KCdCO3H (#187), fixed KCdCO3F cell by PBE0 → calculated bandgap 3.2 eV
WMoO4 (Imm2) by HSE06 → calculated bandgap 0.0 eV
Ba3IrO6 (C2/m), +2.4% biaxial strain in the (010) plane by mBEEF → calculated bandgap 0.4 eV
CdCo2P2 (#139) by vdW-DF3-opt2 → calculated bandgap 0.0 eV
HgMg2S4Zn (#8), (010) in-plane biaxial strain of +3% by HSE06 → calculated bandgap 2.1 eV
Th3P4-type La3Te4 by rVV10 → calculated bandgap 0.0 eV
ZnSnS (P21/m) by HISS+SOC → calculated bandgap 0.0 eV
Cl6NaPu (#162) by r²SCAN+rVV10 → calculated bandgap 1.1 eV
BaMnO5Ta (#12) by r²SCAN+U → calculated bandgap 2.0 eV
FeRh4Ti3 (#12) by r2SCAN → calculated bandgap 0.0 eV
CFe2SnW (#123), (001) in-plane biaxial strain of -2% by HISS → calculated bandgap 0.0 eV
Rh8CuNi (P4/mmm), 1 + 1 superlattice by PBEsol → calculated bandgap 0.0 eV